| Formula | Symmetry | System | Theory | Remark | Result |
|---|---|---|---|---|---|
| ScMnAsO | P4/nmm, no. 129 | - | DFT (PBEsol) | - | density of states N(E) averaged over approximately E_F ± 0.4 eV 0.381 states/eV per atom; spin polarization near the Fermi level -22.69 %; maximum local spin moment 1.688 Bohr magnetons |
| Ta2WO8 | Cm, no. 8 | - | MS-PBEl | - | effective mass of electrons 0.82 m_0 |
| Rb2Pd3Se4 | Fddd, no. 70 | substitutional Sr impurity at the Rb site (SrRb), in the growth limit that most favours this defect | r2SCAN+rVV10 with HSE06 band edges | further charges may be stable | midgap formation energy 1.25 eV |
| Ba2B10O17 | P-1 | - | HSE06 hybrid DFT | it relaxed far from the starting structure | calculated band gap 7.5 eV |
| Ti4CuZnN2 | P-6m2 | - | r2SCAN meta-GGA | - | ρλ product along the least favorable axis 40.6 ×10⁻¹⁶ Ω m² |
| barite-type calcium sulfate | - | - | r2SCAN meta-GGA | - | average net Bader charge per Ca atom 1.72 e; average net Bader charge per S atom 4.10 e; average net Bader charge per O atom -1.45 e |
| Ag3CuF6 | R-3, no. 148 | - | r2SCAN meta-GGA | - | E_above_hull 25 meV/atom; cohesion energy 3.20 eV per atom; ρ 5.75 g/cm3 |
| ZrRu2Zn | P4/mmm, no. 123 | - | r2SCAN + spin-orbit coupling | - | net spin magnetization 0.09 T |
| Hf2ZrIr3 | Cmmm | - | r2SCAN meta-GGA | - | formation energy -0.9 eV per atom |
| Sr3SnTe4 | P4/mmm, no. 123 | conduction electrons | HSE06 + spin-orbit coupling | - | highest power factor normalised by the relaxation time at 300 K 15 ×10¹⁰ W/(m K² s); highest power factor normalised by the relaxation time at 600 K 47 ×10¹⁰ W/(m K² s); highest power factor normalised by the relaxation time at 900 K 83 ×10¹⁰ W/(m K² s) |
| ZrPdTe4 | P-3m1, no. 164 | - | OFR2 | - | volume 27 Å³/atom |
| K4Co7O16 | P2_1, no. 4 | - | r2SCAN meta-GGA | - | volume 12 Å³/atom |
| K3Sm(PO4)2 | P2_1/m, no. 11 | Sm vacancy defect (VSm) | r2SCAN with HSE06 band edges | further charges may be stable; By its imaginary polar vibration the perfect crystal would distort at 0 K, and these numbers are for the undistorted form | 300 K emission peak width (FWHM) for capture of a CBM electron by the -2 charge state 0.84 eV |
| InGeO3 | P-31m, no. 162 | free holes | HSE06 + spin-orbit coupling | - | highest power factor normalised by the relaxation time at 300 K 13 ×10¹⁰ W/(m K² s); highest power factor normalised by the relaxation time at 600 K 39 ×10¹⁰ W/(m K² s); highest power factor normalised by the relaxation time at 900 K 60 ×10¹⁰ W/(m K² s) |
| La3WO6(BO3) | P6_3, no. 173 | absolute temperature 600 K | r2SCAN meta-GGA | - | frequency at 50% cumulative lattice thermal conductivity 51 cm⁻¹; frequency at 90% cumulative lattice thermal conductivity 428 cm⁻¹ |
| CSi3 | P3m1, no. 156 | - | r2SCAN meta-GGA | - | softest optical mode frequency at q = 0 (negative if unstable) 79.25 cm⁻¹ |
| a-Si0.68Al0.18P0.14O1.98 | - | - | r2SCAN+rVV10 | a learned potential made the glass | mass density 2.301 g/cm3; Young modulus 67.072 GPa; average number of nearest neighbors per cation 4.015; mean bond length 1.632 Å; ΔE_form -2.888 eV per atom |
| NbPt2Zn3 | P4/mmm, no. 123 | - | DFT (PBEsol) | - | softest optical mode frequency at q = 0 (negative if unstable) 70.71 cm⁻¹; phonon contribution to the basal-plane electrical resistivity at 300 K 10.28 μΩ-cm; c-axis resistivity due to electron-phonon scattering at 300 K 13.21 μΩ-cm; total EPC strength λ 0.233; electron MFP at 300 K 15.96 nm |
| Ca3Mg4Sn4 | Immm | - | r2SCAN meta-GGA | - | interband contribution to ε_2 at 3 eV 20; interband contribution to ε_2 at 5 eV 5.1 |
| NaBa4AuC2O10 | I-42m, no. 121 | P = 12 GPa | MACE-MPA-0 (machine-learned potential) | - | volume 14 Å³/atom |
| V2O3F | Cmcm | - | r2SCAN+U shifted to the HSE06 gap | - | static index of refraction (electronic only) 2.49; electronic part of the relative permittivity (ε_el) 6.21; refractive index n (λ = 589 nm) 3.18; optical anisotropy Δn in the long-wavelength limit 0.204; optical birefringence at 589 nm 0.375; direct-transition absorption onset at α = 1 × 10⁴ cm⁻¹ 2.07 eV |
| NASICON-type Ti4Sn(PO4)6 | - | - | r2SCAN meta-GGA | - | band gap pressure coefficient -13.7 meV/GPa; calculated dE_g/d ln V 0.89 eV; calculated dE_g^dir/d ln V 0.97 eV; bulk modulus 65.2 GPa |
| Mn3Pt2Fe3 | R-3m | at 1.5 GPa | DFT (PBEsol) | not the ground state | volume 13 Å³/atom |
| Ca3Mg2Au3 | P6_3/mcm, no. 193 | - | r2SCAN meta-GGA | - | number of electrons in occupied 5d states per Au atom 9.8; E_F-referenced center of mass of the occupied Au 5d partial DOS -4.89 eV |
| ordered MoTe0.5S3.5 | P1, no. 1 | - | r2SCAN+rVV10 | the crystal is unstable | negative of the reaction energy for O2 uptake 3.81 eV per molecule |
| MgVB14 | Imma, no. 74 | - | r2SCAN meta-GGA | - | elastic constant C44 146 GPa; elastic constant C55 231 GPa; elastic constant C66 179 GPa |
| In3AlSb4 | P-43m | Sb on In's site | r2SCAN+rVV10 with HSE06 band edges | further charges may be stable | ZPL energy for electron capture by the +2 charge state 0.54 eV; d_FC (electron capture, initial charge state +2) 0.11 eV; mean phonon energy of the q → q − 1 electron-capture transition with q = +2 19 meV; Huang–Rhys factor (lower bound) for electron capture in the +2 charge state 5.5; classical CC-diagram barrier to nonradiative electron trapping by a defect of charge +2 0.44 eV; peak photon energy emitted if electron capture by the +2 charge state is radiative 0.44 eV |
| lacunar spinel GeV4S8 | - | - | r2SCAN meta-GGA | - | avg. on-site spring constant k of Ge 206 N/m; avg. on-site spring constant k of V 187 N/m; avg. on-site spring constant k of S 149 N/m |
| ScNb2O6 | P2_1, no. 4 | - | r2SCAN meta-GGA | - | density of states N(E) averaged over approximately E_F ± 0.4 eV 0.378 states/eV per atom |
| C2H6OSe | P-1, no. 2 | - | r2SCAN+rVV10 | - | electric field gradient V_zz at O 19.0 ×10²¹ V/m²; η_Q(O) 0.15; size of the O NMR quadrupolar coupling C_Q 11.8 MHz; O NQR frequency ν_NQR (highest line) 3.52 MHz; electric field gradient V_zz at Se -34.6 ×10²¹ V/m²; η_Q(Se) 0.37 |
| Mg3MnN3 | Cmcm, no. 63 | - | HSE06 hybrid DFT | - | calculated direct band gap 1.67 eV |
| HgCr2S4 | Fd-3m | - | vdW-DF-cx | the same as without the splitting, since it is a metal in vdW-DF-cx | maximum phonon frequency at Γ with the non-analytical term correction 376 cm⁻¹ |